DFT results

monoclinic Ti2Cu3Ag3 (#11) (superlattice with 2/2 periodicity) was studied in PET-MAD-S 1.6 (machine-learned potential), where its shear modulus (Hill average) equals 41.81 GPa, its Young's modulus (Hill average) equals 112.3 GPa, its Poisson's ratio (Hill average) equals 0.343, its longitudinal speed of sound in a polycrystal equals 4.527 km/s, its transverse speed of sound in a polycrystal equals 2.216 km/s and its elastic Debye temperature equals 301.3 K.
monoclinic In4PN2Sb (#6) was studied in PET-OMAD-S (machine-learned potential), where its shear modulus (Hill average) equals 30.71 GPa, its Young's modulus (Hill average) equals 81.37 GPa, its highest zone-centre vibration of the computed cell equals 490.8 cm⁻¹, its energy of mixing from In4N3Sb and In4P3Sb in the Pmm2 structure equals 21.47 meV/atom, its Poisson's ratio (Hill average) equals 0.325 and its longitudinal speed of sound in a polycrystal equals 4.355 km/s.